First-principles data

DFT-r2SCAN run on SrMgPtGa2 intermetallic (space group Imm2, No. 44) finished: magnitude of the Mg quadrupole coupling constant = 4.86 MHz, highest nuclear quadrupole resonance frequency of magnesium = 1.41 MHz
DFT-r2SCAN run on CaLaCuGa intermetallic (space group F-43m, No. 216), (110) surface, thickness t = 5.1 Å finished: surface energy per unit area = 0.79 J m⁻²
DFT-r2SCAN run on Ac3MnRe2N8 (actinium manganese rhenium nitride) (space group P-3m1, No. 164) finished: volume = 15.4 Å³ per atom
DFT-r2SCAN run on TaFeRhGa (space group F-43m) (remark: metallic, and in good metals electrons carry most of the heat) finished: B/G = 2.61, longitudinal speed of sound = 5.13 km s⁻¹, shear sound velocity = 2.58 km s⁻¹, mean sound velocity vm = 2.89 km s⁻¹, Debye temp. = 357 K, minimum lattice thermal conductivity = 0.98 W m-1 K-1
HSE12 run on BaB2GeO6 (space group R-3) finished: theoretical widest band gap in the vicinity of the Fermi level = 6.789 eV, theoretical E_LUMO − E_HOMO = 6.789 eV, polycrystalline shear modulus in the Voigt-Reuss-Hill approximation = 54.70 GPa, modulus of elasticity (Hill average) = 143.2 GPa, elastic constant C11 = 293.3 GPa, elastic constant C12 = 81.26 GPa
RPA@PBEsol run on V3FeAl2C2 (vanadium iron aluminum carbide) (space group P3m1, No. 156) (remark: doubtful: it includes the strain energy of another functional's geometry) finished: heat of formation = -0.40 eV/atom
DFT-r2SCAN run on WPt2Au intermetallic (space group P4/mmm, No. 123) finished: interband imaginary permittivity ε″ at 3 eV = 18, interband imaginary permittivity ε″ at 5 eV = 9.7
DFT-r2SCAN run on CaBi3Ru4O14 (space group C2) finished: theoretical E_gap = 0.00 eV
r²SCAN+rVV10 run on amorphous In65Ge22Hf13 oxide (remark: a learned potential made the glass) finished: average Z*(Ge) = 3.51 e, average Z*(Hf) = 4.82 e, average Z*(In) = 3.31 e, average Z*(O) = -2.11 e
DFT-PBEsol run on NaLaIn2Cl6 (sodium lanthanum indium chloride) (space group R3, No. 146) finished: volume = 30.8 Å³ per atom
Boltzmann equation in r²SCAN run on Mn2AlCr3Se8 (manganese aluminum chromium selenide) (space group R-3m, No. 166) finished: coherence fraction κC/(κP + κC) at 300 K from r2SCAN BTE calculations = 1.82 %, mean relative phonon linewidth at 300 K (r2SCAN) = 0.7 %
DFT-PBE run on Eu2W3O12 (space group C2/c) finished: theoretical E_gap = 0.00 eV
DFT-r2SCAN run on Co0.5Rh1.5MnAl (space group Fm-3m), random alloy finished: mean abs. μ_spin in Co spheres = 1.33 μ_B, mean abs. μ_spin in Rh spheres = 0.27 μ_B, mean abs. μ_spin in Mn spheres = 3.55 μ_B, mean abs. μ_spin in Al spheres = 0.07 μ_B
r²SCAN shifted to the HSE06 gap run on CeCuSbH (space group P3m1) finished: theoretical E_onset − Eg = 0.28 eV, direct absorption onset at α = 10 μm⁻¹ = 1.35 eV, α at 589 nm (direct transitions only) = 40 per μm, ideal solar cell efficiency for a 0.5 μm thick absorber with direct absorption only = 23.4 %
DFT-r2SCAN run on C1 Hf1 Te1 Zr1 (space group P63mc, No. 186) finished: Vzz at the Hf nucleus = 8.30 ×10²¹ V/m², quadrupole asymmetry parameter for hafnium = 0.00, magnitude of the Hf quadrupole coupling constant = 677 MHz, highest nuclear quadrupole resonance frequency of hafnium = 145 MHz, Vzz at the Zr nucleus = 3.01 ×10²¹ V/m², quadrupole asymmetry parameter for zirconium = 0.00
DFT-r2SCAN run on pirquitasite (silver zinc tin sulfide) (space group I-4, No. 82), (123) surface (remark: may be polar) finished: surface energy per unit area = 0.54 J m⁻²
r²SCAN with HSE06 band edges run on FeAsS (space group P21/c), Se on S's site, in the growth that favours it most finished: defect formation energy of the 0 charge state for EF at the valence band edge = 0.37 eV
DFT-r2SCAN run on RbCd2GaO4 (rubidium cadmium gallium oxide) (space group I-42m, No. 121) finished: in-plane (ab) hole effective mass = 1.8 m0, hole effective mass along the c axis = 2.1 m0
r²SCAN+rVV10 run on Ba4 Co2 I5 Se4 (space group I4/m, No. 87) finished: n(Ba 5p) per atom summed over filled states = 6.0, VBM-referenced center of mass of the occupied Ba 5p partial DOS = -13.43 eV, n(Co 3d) per atom summed over filled states = 7.5, VBM-referenced center of mass of the occupied Co 3d partial DOS = -2.83 eV, n(Se 4p) per atom summed over filled states = 4.9, VBM-referenced center of mass of the occupied Se 4p partial DOS = -2.89 eV
DFT-r2SCAN run on ScSn intermetallic (space group Cmcm, No. 63), (111) surface finished: surface energy per unit area = 0.83 J m⁻²
DFT-PBEsol run on Hf3PbO (hafnium lead oxide) (space group Cmcm, No. 63), under biaxial strain of -3% in the (010) plane, other dimensions fixed finished: density of states within about 0.2 eV of the Fermi energy = 0.494 states/eV per atom, mean biaxial stress (tension positive) = -10.58 GPa
DFT-r2SCAN run on magnesium arsenate (space group I-4, No. 82) finished: shear elastic modulus = 62.6 GPa, Young modulus = 160 GPa, Poisson ratio = 0.28, calculated density = 4.01 g cm⁻³, bulk modulus −V(∂P/∂V) = 115 GPa, universal elastic anisotropy index = 0.30
r²SCAN+rVV10 run on BaAu2SnS4 (barium gold tin sulfide) (space group C2221, No. 20), at 600 kelvin finished: lattice thermal conductivity κL in the a direction = 1.0 W m-1 K-1, b-direction phonon thermal conductivity kph = 0.45 W m-1 K-1, c-axis phonon thermal conductivity kph = 0.48 W m-1 K-1
r²SCAN with HSE06 band edges run on CaAl4S7 (calcium aluminum sulfide) (space group Pmn21, No. 31), Mg_{Al}, at (0.25, 0.84, 0.73) on the 4b Wyckoff position finished: zero-phonon line energy E_ZPL for capture of an electron by the defect with charge 0 = 3.23 eV, relaxation energy for electron capture in charge state 0 = 0.90 eV, mean phonon energy ħω for electron capture at q = 0 = 34 meV, lower bound to the Huang-Rhys S factor for electron capture at a centre in charge state 0 = 26.4, classical electron capture barrier ΔEb (initial charge 0) = 1.51 eV, peak photon energy emitted if electron capture by the 0 charge state is radiative = 2.33 eV